DFT results

1. KIn2UCl8 (P2/m): DFT-HSE06 calculated Eg^dir 1.14 eV
2. Na5Li3Br8 (R-3m): DFT-HSE06 calculated Eg^dir 5.60 eV, calculated Eg (with SOC) 5.42 eV, calculated minimum direct band gap with spin-orbit coupling 5.42 eV